Rb2AgAlSb2 (space group Ibam); r2SCAN+rVV10; magnetic moment 0.00 μB/formula unit
CdGeN2 (cadmium germanium nitride) (space group #33); r2SCAN meta-GGA; total spin moment per formula unit 0.00 μB
Ni3Fe2Mn (space group #38); DFT-LDA (remark: another spin order may be lower); total spin moment 8.05 μB/formula unit
HgBaF4 (space group #166); r2SCAN meta-GGA; net moment 0.00 μB/formula unit
Au4Ca2K (space group #139); r2SCAN meta-GGA; net magnetic moment per formula unit 0.00 μB
ThCr2Si2-type Co2BaAs2; r2SCAN meta-GGA; magnetic moment 0.00 μB per formula unit
K2Si4O9 (potassium tetrasilicate) (space group #160); r2SCAN meta-GGA; magnetic moment 0.00 μB per formula unit
V3Hf2TlO12 (space group #167); r2SCAN meta-GGA; net magnetic moment 0.00 μB/formula unit
FeEu2H6 (space group #225); N12; total spin moment 14.00 μB per formula unit
Th3P4-type La3Se4; LAK; net magnetic moment per formula unit 0.70 μB
GaZnMn6N2 (space group #225); r2SCAN meta-GGA (remark: other calculations of this phase find no net moment); magnetic moment per formula unit 16.77 μB
K3BAs2 (space group #15); r2SCAN meta-GGA; total spin moment per formula unit 0.00 μB